* CePdIn4 in Cmcm, No. 63: PET-OMat-S (machine-learned potential) unit cell volume 590.6 Å³, number of formula units Z 4
* InGa2Al2N5 in I-4m2, No. 119: PBEsol unit cell volume 234.8 Å³, number of formula units Z 2, volume per atom 11.74 Å³
* SrOsF6 in R-3, No. 148: HSE06 unit cell volume (hexagonal axes, Z = 3) 324.9 Å³
* RbLi2Bi in R3m, No. 160: PET-OMat-S (machine-learned potential) unit cell volume (hexagonal axes) 420.5 Å³, number of formula units Z 3, volume per atom 35.04 Å³
* Al2GeS in I-42d: r²SCANh cell volume (16 atoms) 348.6 Å³
* MgHg5Te6 in P3m1, No. 156: SevenNet-0 (machine-learned potential) cell volume 438.8 Å³, number of atoms in the cell 12, volume per atom 36.57 Å³
* ordered Ta0.25Nb0.75P in C2, No. 5: r2SCAN conventional cell volume (16 atoms) 254.1 Å³
* orthorhombic perovskite lanthanum indate: r²SCAN+rVV10 unit-cell volume 278.8 Å³, number of atoms in the cell 20